First-principles data

crystal & space group & case & functional & remark & result & lab value \\
\hline
In$_3$AsTe$_3$ & Cm & - & r2SCAN with spin–orbit coupling & The undoped crystal's own electrons and holes change the coefficient by 10 μV/K or more up to 10¹⁸ per cm³ at 300 K, up to 10¹⁹ at 600 K and up to 10²⁰ at 900 K, and the second set's often at heavier doping and lower temperature too. Those values, of which some even have their sign reversed, hang on the gap, and on giving electrons and holes the same relaxation time. r2SCAN usually makes a gap too narrow. HSE06 gives these bands a gap of 0.37 eV & undoped σ/τ along the least conducting axis at room temperature 0.11 ×10¹⁸ per Ω m s; undoped σ/τ along the least conducting axis at 600 K 0.66 ×10¹⁸ per Ω m s; undoped σ/τ along the least conducting axis at 900 K 1.4 ×10¹⁸ per Ω m s & - \\
Ag$_2$GeTeS$_2$ & Imm2 & - & r2SCAN+rVV10 & - & percent expansion of the a axis for 1% volume expansion 0.35; relative change in lattice constant b (%) for a volume expansion of 1% 0.32; axial strain ε$_c$ (%) at a volume strain of 1% 0.32 & - \\
Ge–GaAs heterointerface on Ge(110) & - & - & HSE06 with spin–orbit coupling & - & valence band discontinuity ΔE$_v$ (positive if higher in Ge) 0.582 eV; calculated energy gap of Ge 0.716 eV; calculated energy gap of GaAs 1.31 eV & the interface of GaAs with Ge: valence band offset = 0.51 eV (Ge's edge is the higher, (001) face) \\
RbBaYWO$_6$ & P4/nmm & - & AMSET without the carriers' screening of phonons (r2SCAN's bands fitted to HSE06's, with spin-orbit coupling) & - & μ$_e$ (AMSET, 900 K) 3 cm2/V·s; maximum n-type power factor at 900 K (AMSET) 7.6 μW/(cm K²); AMSET-predicted Seebeck coefficient α at 900 K for 10¹⁹ cm⁻³ electron doping -490 μV/K; zT_max (n-type, 900 K, assumed κ$_{lat}$) 0.47; μ$_e$ (AMSET, 900 K, second-best axis) 4 cm2/V·s; polar optical phonon scattering rate of electrons in the pure crystal at 900 K 708.6 per ps & - \\
YPdGa6 & P4/mmm & - & DFT-r2SCAN & - & average atomic basin volume of yttrium from Bader analysis 17.5 Å³; average atomic basin volume of palladium from Bader analysis 19.6 Å³; average atomic basin volume of gallium from Bader analysis 18.2 Å³ & - \\
Y$_2$ScHfP$_4$ & P2/m & - & DFT-r2SCAN & - & elastic stiffness constant C$_{46}$ 22.6 GPa & - \\
Y$_2$Cu$_3$Zn$_4$Al & P$\bar{4}$m2 & - & DFT-r2SCAN & - & interband part of Im ε(ω) at a photon energy of 0.5 eV 107; interband part of Im ε(ω) at a photon energy of 0.75 eV 50; interband part of Im ε(ω) at a photon energy of 1 eV 29; interband part of Im ε(ω) at a photon energy of 1.25 eV 20; interband part of Im ε(ω) at a photon energy of 1.5 eV 11; interband part of Im ε(ω) at a photon energy of 2 eV 7.0 & - \\
vacancy-ordered double perovskite cesium tellurium chloride & Fm$\bar{3}$m & electron transport & HSE06 with spin–orbit coupling & - & Seebeck coefficient at 900 K and a carrier concentration of 1e+18 cm⁻³ -714 μV/K; Seebeck coefficient at 900 K and a carrier concentration of 1e+19 cm⁻³ -516 μV/K; Seebeck coefficient at 900 K and a carrier concentration of 1e+20 cm⁻³ -318 μV/K; Seebeck coefficient at 900 K and a carrier concentration of 1e+21 cm⁻³ -121 μV/K & - \\
Ti$_3$Se$_4$ & P6$_3$/m & - & r2SCAN+D4, for the best-conducting or the mean polarisation & above a zero of ε1 at 0.30 eV that is too damped to count & ħω_p of the lowest plasmon (most conductive polarisation or polarisation average) 7.60 eV & - \\
CeCoB$_4$ & Cmmm & - & DFT-r2SCAN & - & largest local moment 1.21 μB; magnetic polarization J 0.00 T; magnitude of the spin polarization at the Fermi level 0.00 %; E(lowest non-FM order) − E(FM) -55 meV per magnetic atom & - \\
SrMgSn(PO$_4$)$_2$ & P$\bar{1}$ & - & DFT-r2SCAN & - & magnitude of the Mg quadrupole coupling constant 10.4 MHz; maximum magnesium nuclear quadrupole resonance (NQR) frequency 2.95 MHz; zz component of the Sn electric-field-gradient tensor in its principal axis system -25.1 ×10²¹ V/m²; asymmetry parameter of the electric field gradient at Sn 0.18 & - \\
CsKCa$_2$Sb$_2$ & P4mm & calculated at 300 K & r2SCAN+rVV10 & - & lattice thermal conductivity κ$_L$ of an individual 100 nm crystallite along the a axis 1.0 W/(m·K); lattice thermal conductivity κ$_L$ of an individual 100 nm crystallite along the b axis 1.0 W/(m·K); lattice thermal conductivity κ$_L$ of an individual 100 nm crystallite along the c axis 0.36 W/(m·K) & - \\
Hf$_2$ZrSe$_6$ & C2/m & - & r2SCAN with spin–orbit coupling & The undoped crystal's own electrons and holes change the coefficient by 10 μV/K or more up to 10¹⁸ per cm³ at 600 K and up to 10¹⁹ at 900 K, and the second set's often at heavier doping and lower temperature too. Those values hang on the gap, and on giving electrons and holes the same relaxation time. r2SCAN usually makes a gap too narrow. HSE06 gives these bands a gap of 0.77 eV & Seebeck coefficient α (undoped, direction of maximum σ, T = 300 K) 82 μV/K; Seebeck coefficient α (undoped, direction of maximum σ, T = 600 K) -14 μV/K; Seebeck coefficient α (undoped, direction of maximum σ, T = 900 K) -50 μV/K; Seebeck coefficient α without doping (second most conductive axis, T = 300 K) 244 μV/K; Seebeck coefficient α without doping (second most conductive axis, T = 600 K) 52 μV/K; Seebeck coefficient α without doping (second most conductive axis, T = 900 K) 0 μV/K & - \\
MgAgAl$_3$ & P$\bar{1}$ & - & DFT-r2SCAN & - & number of 4d electrons per silver atom in filled states 9.7; centre of gravity of the occupied Ag 4d states with respect to the Fermi energy -6.25 eV; number of 3p electrons per aluminum atom in filled states 2.4; centre of gravity of the occupied Al 3p states with respect to the Fermi energy -3.90 eV & - \\
La$_2$Cu$_3$Al & P6$_3$/mmc & - & DFT-r2SCAN & - & unscreened free-electron (Drude) plasma energy 3.64 eV; unscreened plasma energy (minimum over polarisation directions) 3.53 eV; lowest plasmon energy 12.00 eV; negative of the ratio of the real to the imaginary part of the permittivity at 633 nm 0.26; solar energy absorption of an opaque layer 36 %; luminous transmittance T$_{lum}$ for a 10 nm thin film 18 % & - \\
strontium sulfate (SrSO$_4$) & I4$_1$/a & - & DFT-r2SCAN & - & nearest-neighbour S–O distance 1.48 Å; nearest-neighbour Sr–O distance 2.62 Å & - \\
a-Y$_2$O$_3$/Si$_3$Ge gate stack & - & - & r2SCAN with hybrid band edges & a learned potential made the glass; this method failed its lab check & conduction band discontinuity ΔE$_c$ (positive if higher in Y$_2$O$_3$) 1.724 eV; valence band discontinuity ΔE$_v$ (positive if higher in Si$_3$Ge) 2.824 eV & - \\
amorphous 50.5Al$_2$O$_3$·29.7Lu$_2$O$_3$·19.8SiO$_2$ & - & - & r2SCAN+rVV10 & a learned potential made the glass & mean Born effective charge (BEC) on aluminum atoms 2.72 e; mean Born effective charge (BEC) on lutetium atoms 3.50 e; mean Born effective charge (BEC) on oxygen atoms -1.95 e; mean Born effective charge (BEC) on silicon atoms 3.21 e & - \\
LaTi$_{11}$O$_{20}$ & P$\bar{1}$ & - & r2SCAN+U shifted to the HSE06 gap & - & calculated absorption edge offset above E$_g$ 0.02 eV; E$_{onset}$ (direct absorption, α = 10/μm) 1.56 eV; absorption coefficient at 589 nm from direct transitions 26 per μm; maximum theoretical PV efficiency for a 0.5-micrometer-thick absorber (direct absorption only) 32.5 % & - \\
BaMg3GeN4 & Cm & - & DFT-r2SCAN & signs depend on the cell's orientation & piezoelectric stress constant (e$_{11}$) -0.09 C/m²; piezoelectric stress constant (e$_{12}$) 0.05 C/m²; piezoelectric stress constant (e$_{13}$) 0.23 C/m²; piezoelectric stress constant (e$_{15}$) -0.25 C/m²; piezoelectric stress constant (e$_{24}$) -0.36 C/m²; piezoelectric stress constant (e$_{26}$) 0.01 C/m² & - \\
Pb$_7$Sn$_3$ & C2/m & +2% biaxial strain parallel to (001), zero out-of-plane strain & DFT-r2SCAN & without LO-TO splitting & ω$_{max}$(Γ) 70 1/cm & - \\
barium hexatitanate (BaTi$_6$O$_{13}$) & P$\bar{1}$ & electron transport & HSE06 with spin–orbit coupling & The electrons are so heavy that they may hop rather than move in bands, which the calculation assumes & highest power factor normalised by the relaxation time at room temperature 8.5 ×10¹⁰ W/(m K² s) & - \\
anatase titanium dioxide & I4$_1$/amd & fluorine dopant on an oxygen site neighboring a nitrogen dopant on an oxygen site & DFT-HSE06 & F_O–N_O(+8) may not be converged & magnetic moment (q = +8) 0 μB & - \\
LiFeCl$_4$ & P2$_1$/c & - & r2SCAN+U+rVV10 & - & density 2.42 g/cm^3; decomposition energy ΔE$_d$ (compound minus competing phases) 31 meV per atom & - \\
Y3CuGeSe7 & P63 & Mg on Cu's site, in the growth that favours it most & r2SCAN with HSE06 band edges & - & formation energy ΔE$_f$ with the Fermi level at the center of the bandgap 0.74 eV & - \\
Rb$_3$Ho$_2$TmTe$_6$ & C2/m & - & r2SCAN+rVV10 & 4f levels left out & calculated band-gap energy 1.6 eV & - \\
molybdenum difluoride dioxide (MoO$_2$F$_2$) & Pmc2$_1$ & - & HSE06+BSE & - & binding energy of the lowest Q = 0 exciton 2.448 eV; lowest bright exciton energy 3.885 eV & - \\
Hg2In2ThI6 & C2/m & - & r2SCAN+rVV10 & - & zz component of the In electric-field-gradient tensor in its principal axis system 4.17 ×10²¹ V/m²; asymmetry parameter of the electric field gradient at In 0.84; magnitude of the In quadrupole coupling constant 77.8 MHz; maximum indium nuclear quadrupole resonance (NQR) frequency 12.2 MHz; zz component of the Th electric-field-gradient tensor in its principal axis system -5.25 ×10²¹ V/m²; asymmetry parameter of the electric field gradient at Th 0.67 & - \\
Zr$_3$Zn$_4$Si$_2$ & P$\bar{6}$2m & - & DFT-PBEsol & - & V/N 16 Å^3/atom & - \\
Ag2GaAlO4 & P-3m1 & (11-20) surface, ending in Ag2GaAlO4 over Ag2GaAlO4 & DFT-r2SCAN & - & calculated surface bandgap E$_g$ 1.49 eV & - \\
Bi$_6$FeNb$_3$O$_{18}$ & P1 & - & r2SCAN+U & - & formation energy per atom -2.1 eV per atom & - \\
ScOsGe & P$\bar{6}$2m & - & PBEsol with spin–orbit coupling & - & ω$_p$ (E ∥ a) 0.97 eV; c-axis plasma frequency 4.0 eV & - \\